Computed values

NiTiGe half-Heusler, temperature: 300 | Boltzmann equation in PET-MAD, on a structure that the potential relaxed and DFT didn't | wave-like tunneling fraction of κ$_L$ at 300 K from the Boltzmann transport equation with a machine learning potential: 0.26 % | fractional four-phonon scattering rate Γ$_4$/Γ$_{tot}$ of heat-carrying phonons at 300 K from the Boltzmann transport equation (BTE) using an ML interatomic potential: 3.7 % | phonon mean-free-path at a normalised accumulated thermal conductivity of 0.5 at 300 K (Peierls–Boltzmann equation, ML interatomic potential): 41.7 nm | κ$_L$ along a at 300 K (MLIP, BTE): 24.83 W/m·K | κ$_{lat}$ along the b axis at 300 K from the phonon Boltzmann equation with a machine-learned potential: 24.83 W/m·K | lattice thermal conductivity along [001] at 300 K obtained by solving the BTE with MLIP force constants: 24.83 W/m·K
HgCdTe2 [P213], temperature: 300 | Boltzmann equation in PET-MAD, on a structure that the potential relaxed and DFT didn't | wave-like tunneling fraction of κ$_L$ at 300 K from the Boltzmann transport equation with a machine learning potential: 8.93 % | fractional four-phonon scattering rate Γ$_4$/Γ$_{tot}$ of heat-carrying phonons at 300 K from the Boltzmann transport equation (BTE) using an ML interatomic potential: 16.6 % | phonon mean-free-path at a normalised accumulated thermal conductivity of 0.5 at 300 K (Peierls–Boltzmann equation, ML interatomic potential): 62.7 nm | κ$_L$ along a at 300 K (MLIP, BTE): 0.89 W/m·K | κ$_{lat}$ along the b axis at 300 K from the phonon Boltzmann equation with a machine-learned potential: 0.89 W/m·K | lattice thermal conductivity along [001] at 300 K obtained by solving the BTE with MLIP force constants: 0.89 W/m·K
Al$_4$InN$_5$ [I-4, tetragonal], temperature: 300 | Boltzmann equation in PET-MAD, on a structure that the potential relaxed and DFT didn't | wave-like tunneling fraction of κ$_L$ at 300 K from the Boltzmann transport equation with a machine learning potential: 0.00 % | fractional four-phonon scattering rate Γ$_4$/Γ$_{tot}$ of heat-carrying phonons at 300 K from the Boltzmann transport equation (BTE) using an ML interatomic potential: 2.0 % | phonon mean-free-path at a normalised accumulated thermal conductivity of 0.5 at 300 K (Peierls–Boltzmann equation, ML interatomic potential): 377.7 nm | κ$_L$ along a at 300 K (MLIP, BTE): 72.88 W/m·K | κ$_{lat}$ along the b axis at 300 K from the phonon Boltzmann equation with a machine-learned potential: 72.88 W/m·K | lattice thermal conductivity along [001] at 300 K obtained by solving the BTE with MLIP force constants: 67.91 W/m·K
CuCd2Se2I [P3m1], temperature: 300 | Boltzmann equation in PET-MAD, on a structure that the potential relaxed and DFT didn't | wave-like tunneling fraction of κ$_L$ at 300 K from the Boltzmann transport equation with a machine learning potential: 4.40 % | fractional four-phonon scattering rate Γ$_4$/Γ$_{tot}$ of heat-carrying phonons at 300 K from the Boltzmann transport equation (BTE) using an ML interatomic potential: 28.5 % | phonon mean-free-path at a normalised accumulated thermal conductivity of 0.5 at 300 K (Peierls–Boltzmann equation, ML interatomic potential): 54.4 nm | κ$_L$ along a at 300 K (MLIP, BTE): 2.49 W/m·K | κ$_{lat}$ along the b axis at 300 K from the phonon Boltzmann equation with a machine-learned potential: 2.49 W/m·K | lattice thermal conductivity along [001] at 300 K obtained by solving the BTE with MLIP force constants: 1.93 W/m·K
TiHfMgO$_5$ [Pnma, orthorhombic], temperature: 300 | Boltzmann equation in PET-MAD, on a structure that the potential relaxed and DFT didn't | wave-like tunneling fraction of κ$_L$ at 300 K from the Boltzmann transport equation with a machine learning potential: 14.00 % | fractional four-phonon scattering rate Γ$_4$/Γ$_{tot}$ of heat-carrying phonons at 300 K from the Boltzmann transport equation (BTE) using an ML interatomic potential: 9.0 % | phonon mean-free-path at a normalised accumulated thermal conductivity of 0.5 at 300 K (Peierls–Boltzmann equation, ML interatomic potential): 27.4 nm | κ$_L$ along a at 300 K (MLIP, BTE): 2.92 W/m·K | κ$_{lat}$ along the b axis at 300 K from the phonon Boltzmann equation with a machine-learned potential: 7.30 W/m·K | lattice thermal conductivity along [001] at 300 K obtained by solving the BTE with MLIP force constants: 3.36 W/m·K
Sr$_2$Al$_2$TiGeO$_{12}$B$_2$ [P-3, trigonal], temperature: 300 | Boltzmann equation in PET-MAD, on a structure that the potential relaxed and DFT didn't | wave-like tunneling fraction of κ$_L$ at 300 K from the Boltzmann transport equation with a machine learning potential: 11.10 % | fractional four-phonon scattering rate Γ$_4$/Γ$_{tot}$ of heat-carrying phonons at 300 K from the Boltzmann transport equation (BTE) using an ML interatomic potential: 9.1 % | phonon mean-free-path at a normalised accumulated thermal conductivity of 0.5 at 300 K (Peierls–Boltzmann equation, ML interatomic potential): 9.9 nm | κ$_L$ along a at 300 K (MLIP, BTE): 5.58 W/m·K | κ$_{lat}$ along the b axis at 300 K from the phonon Boltzmann equation with a machine-learned potential: 5.58 W/m·K | lattice thermal conductivity along [001] at 300 K obtained by solving the BTE with MLIP force constants: 1.80 W/m·K
MgTe [F-43m], temperature: 300 | Boltzmann equation in PET-MAD, on a structure that the potential relaxed and DFT didn't | wave-like tunneling fraction of κ$_L$ at 300 K from the Boltzmann transport equation with a machine learning potential: 1.08 % | fractional four-phonon scattering rate Γ$_4$/Γ$_{tot}$ of heat-carrying phonons at 300 K from the Boltzmann transport equation (BTE) using an ML interatomic potential: 20.1 % | phonon mean-free-path at a normalised accumulated thermal conductivity of 0.5 at 300 K (Peierls–Boltzmann equation, ML interatomic potential): 165.5 nm | κ$_L$ along a at 300 K (MLIP, BTE): 16.80 W/m·K | κ$_{lat}$ along the b axis at 300 K from the phonon Boltzmann equation with a machine-learned potential: 16.80 W/m·K | lattice thermal conductivity along [001] at 300 K obtained by solving the BTE with MLIP force constants: 16.80 W/m·K